{"compound": "CuRe2O8 (copper(II) perrhenate)", "space_group": "P-1", "method": "r2SCAN+U+rVV10", "hull distance [meV per atom]": 0.0, "mass density [g/cm^3]": 5.61, "SOC-corrected formation energy [eV/atom]": -1.569}
{"compound": "K2Si2O5 (potassium disilicate)", "space_group": "P2_1/c", "method": "DFT (r2SCAN)", "flatness of the Wulff construction": 2.62, "area fraction of the dominant facet family in the Wulff shape [%]": 58, "Wulff-averaged surface energy [J/m2]": 0.51, "formation energy of a 5-nanometer particle [eV/atom]": -2.657, "Wadell sphericity of the Wulff polyhedron": 0.75}
{"compound": "SnAg2BaS4(001) slab", "space_group": "I222", "system": "top layer Ag, then 2 S, from the bulk band edges", "method": "DFT (r2SCAN)", "surface ionization energy [eV]": 4.81}
{"compound": "AuZnCa2N", "space_group": "P4/mmm", "method": "hybrid DFT (HSE06)", "lowest q = 0 optical phonon frequency ν_opt (minus sign if imaginary) [cm^-1]": 46.83}
{"compound": "Ta4AlW5", "space_group": "P4/mmm", "system": "+1% biaxial strain in the (001) plane, other dimensions held", "method": "DFT (r2SCAN)", "lowest q = 0 optical phonon frequency ν_opt (minus sign if imaginary) [cm^-1]": 44.12}
{"compound": "BaNb2O6 (barium metaniobate)", "space_group": "Cm", "method": "r2SCAN, of the electrons alone, at long wavelengths", "birefringence δ": 0.136, "optical index n": 2.240}
{"compound": "TaEuCsS4", "space_group": "P2_1/m", "method": "r2SCAN+rVV10", "Eu-site μ_spin magnitude (incl. SOC) [Bohr magnetons]": 6.76, "total spin magnetization with SOC [μB per formula unit]": 6.98}
{"compound": "zinc-blende aluminum antimonide", "system": "Sb monovacancy", "method": "DD-RSH-CAM", "remark": "further charges may be stable", "trap level Et − Ev (3-/-) [eV]": 1.23, "trap depth Ec − Et (3-/-) [eV]": 0.57}
{"compound": "rhombohedral Ti5Al2C3 (0001)/hexagonal gallium nitride (10-10) interface", "method": "r2SCAN+rVV10", "shortest interatomic distance across the interface [angstrom]": 2.03, "interfacial dipole [eV]": 0.663}
{"compound": "Zr2Ti", "space_group": "P6/mmm", "method": "RPA@PBEsol", "remark": "doubtful: it includes the strain energy of another functional's geometry", "formation energy from the elements [eV/atom]": 0.05}
{"compound": "Co2MgSrGe2", "space_group": "P-3m1", "method": "DFT (r2SCAN)", "resistivity–mean free path product along the worst axis [×10⁻¹⁶ Ω m²]": 138}
{"compound": "IrLaH6", "space_group": "R-3m", "method": "DFT (r2SCAN)", "effective hole mass parallel to the ab plane [m₀]": 10, "effective mass of holes in the c direction [m₀]": 5.2}
{"compound": "Sc2CuSi", "space_group": "P21/m", "method": "DFT (r2SCAN)", "principal component of the electric field gradient at the copper site [×10²¹ V/m²]": 6.33, "Cu quadrupolar asymmetry parameter ηQ": 0.19, "abs(CQ) for Cu [MHz]": 33.7, "position of the highest-frequency peak in the copper NQR spectrum [MHz]": 16.9, "principal component of the electric field gradient at the silicon site [×10²¹ V/m²]": 1.04, "Si quadrupolar asymmetry parameter ηQ": 0.23}
{"compound": "NpSe2S", "space_group": "P21/m", "method": "r2SCAN+rVV10", "net spin moment [μB/atom]": 0.00}
{"compound": "BeP2 (beryllium diphosphide)", "space_group": "P2_1/c", "method": "DFT (r2SCAN)", "mean polar LO phonon energy [meV]": 68}
{"compound": "SrCoPuO6", "space_group": "P-31c", "method": "r2SCAN+U", "hull distance [meV per atom]": 75, "mass density [g/cm^3]": 6.47, "SOC-corrected formation energy [eV/atom]": -2.417}
{"compound": "Zn4PtSc", "space_group": "P6/mmm", "method": "DFT (r2SCAN)", "average volume per atom [A^3/atom]": 15.2}
{"compound": "CaSrTe2", "space_group": "R-3m", "method": "r2SCAN+rVV10", "one-dimensional rms displacement of Sr atoms at 298 K [angstrom]": 0.107, "one-dimensional rms displacement of Ca atoms at 298 K [angstrom]": 0.111, "one-dimensional rms displacement of Te atoms at 298 K [angstrom]": 0.102}
{"compound": "Al3Co", "space_group": "Cmcm", "method": "EAM (force field)", "remark": "without LO-TO splitting", "highest Γ-point phonon frequency [cm^-1]": 316}
{"compound": "TlKCs2Cl4", "space_group": "P2/m", "method": "r2SCAN+rVV10", "principal component of the electric field gradient at the potassium site [×10²¹ V/m²]": 0.76, "K quadrupolar asymmetry parameter ηQ": 0.06, "abs(CQ) for K [MHz]": 1.11, "position of the highest-frequency peak in the potassium NQR spectrum [MHz]": 0.556, "principal component of the electric field gradient at the thallium site [×10²¹ V/m²]": 2.96, "Tl quadrupolar asymmetry parameter ηQ": 0.34}
{"compound": "Ni2ZrHfSi4", "space_group": "P4mm", "method": "DFT (r2SCAN)", "theoretical Eg [eV]": 0.00}
{"compound": "Cu5Pd4", "space_group": "Immm", "method": "DFT (r2SCAN)", "DOS within ~0.2 eV of EF [states/eV per atom]": 0.433, "Voigt–Reuss–Hill shear modulus [GPa]": 54.03, "polycrystalline Young's modulus (Hill) [GPa]": 146.7, "Poisson's ratio νH in the Hill approximation": 0.358, "longitudinal sound speed in the polycrystalline material [km/s]": 4.829, "polycrystalline transverse sound velocity [km/s]": 2.271}
{"compound": "IrAgSbO6", "space_group": "P-31c", "method": "DFT (r2SCAN)", "silver 4d density of states at the Fermi energy per eV per silver atom": 0.38, "iridium 5d density of states at the Fermi energy per eV per iridium atom": 0.63, "antimony 5s density of states at the Fermi energy per eV per antimony atom": 0.028, "antimony 5p density of states at the Fermi energy per eV per antimony atom": 0.025, "oxygen 2p density of states at the Fermi energy per eV per oxygen atom": 0.15}
{"compound": "Fm-3m Rh(100) on R-3m RbLaO2(10-14)", "method": "r2SCAN+rVV10", "remark": "this method failed a lab check: work of separation", "W_sep [J/m2]": 1.22}
{"compound": "InPd6Sb", "space_group": "P-6m2", "method": "PET-OMat-S (machine-learned potential)", "elastic stiffness coefficient c44 [GPa]": 29.11, "Poisson's ratio νH in the Hill approximation": 0.370, "longitudinal sound speed in the polycrystalline material [km/s]": 4.267, "polycrystalline transverse sound velocity [km/s]": 1.940, "Debye temperature from elastic wave velocities [K]": 255.8}
{"compound": "Ti5CN4(31-2) slab", "space_group": "C2/m", "method": "DFT (r2SCAN)", "surface energy [J/m2]": 1.58}
{"compound": "PbBi2Se4", "space_group": "R-3m", "method": "HSE06+D3", "average volume per atom [A^3/atom]": 27.5}
{"compound": "Ga4Ir3NiSr2", "space_group": "P-4m2", "method": "DFT (r2SCAN)", "remark": "metallic, and in good metals electrons carry most of the heat", "B/G": 3.18, "compressional wave velocity [km/s]": 4.11, "S-wave velocity VS [km/s]": 1.93, "mean sound velocity vm [km/s]": 2.18, "Debye temperature (ΘD) [K]": 244, "theoretical minimum κL [W/m-K]": 0.63}
{"compound": "W2AcNaO8", "space_group": "I-4", "method": "DFT (r2SCAN)", "Ac 6d electron count per atom (filled states)": 1.0, "occupied Ac 6d band center relative to the valence band maximum [eV]": -2.80, "Ac 5f electron count per atom (filled states)": 0.4, "occupied Ac 5f band center relative to the valence band maximum [eV]": -2.09, "W 5d electron count per atom (filled states)": 3.2, "occupied W 5d band center relative to the valence band maximum [eV]": -3.46}
{"compound": "Ca3Sn", "space_group": "P63/mmc", "method": "DFT (r2SCAN)", "optical reflectivity R at 450 nm [%]": 47, "optical reflectivity R at 550 nm [%]": 58, "optical reflectivity R at 633 nm [%]": 49, "optical reflectivity R at 650 nm [%]": 48}
{"compound": "VMnB4", "space_group": "I-4m2", "method": "DFT (r2SCAN)", "formation energy from the elements [eV/atom]": -0.50}
{"compound": "Cd4SnSiO8", "space_group": "P2/m", "method": "SevenNet-0 (machine-learned potential)", "Voigt–Reuss–Hill shear modulus [GPa]": 45.08, "polycrystalline Young's modulus (Hill) [GPa]": 122.5, "ω_max(Γ) of the simulation cell [cm^-1]": 764.7, "Poisson's ratio νH in the Hill approximation": 0.359, "longitudinal sound speed in the polycrystalline material [km/s]": 5.425, "polycrystalline transverse sound velocity [km/s]": 2.544}